| compound | symmetry | functional | remark | net magnetic moment [μB per formula unit] |
|---|---|---|---|---|
| Sr3Cl2F4 | I4/mmm | DFT (r2SCAN) | - | 0.00 |
| EuZrSi3O9 | P-6c2 | DFT (r2SCAN) | - | 7.0 |
| SrZn2O3 | Cmc2_1 | DFT (r2SCAN) | - | 0.00 |
| Pb(IO3)F | Pca2_1 | r2SCAN+rVV10 | - | 0.00 |
| full-Heusler Co2TiSi | - | DFT-LDA | - | 1.43 |
| YbMnGe | P-62m | DFT (r2SCAN) | - | 0.00 |
| FeCo2Sn3 | Cmmm | DFT (r2SCAN) | - | 0.00 |
| Li3La3Bi4 | I-43d | r2SCAN+rVV10 | - | 0.00 |
| antiperovskite Er3InN | - | HISS | other calculations of this phase find no net moment | 9.27 |
| defect chalcopyrite magnesium gallium selenide | - | DFT (r2SCAN) | - | 0.00 |
| Ag2S2O5 | Imm2 | r2SCAN+rVV10 | - | 0.00 |
| FeB-type YPt | - | DFT (r2SCAN) | - | 0.00 |